Simulation summary

## YGd3O6 (R-3, #148), (21-34) facet, terminated by GdO2 over Gd
r2SCAN results
sphere-integrated magnetisation of the outermost gadolinium atoms: 6.77 Bohr magnetons